Calculations on CsCl-type rhodium aluminide with DFT-LDA yield a near-Fermi-level density of states (DOS, window half-width ≈ 0.4 eV) of 0.342 states/eV per atom.